DFT results

Crystal & Space group & Method & Remark & Result \\
\hline
AgGaTe2(110)/AlSb(110) heterojunction & - & HSE06 & not checked against measurements & valence offset (film less substrate) -0.21 eV; conduction offset (film less substrate) -0.69 eV \\
Ag3PO4 & P-43m & MS0 & - & median energy of the optical transitions 7.593 eV \\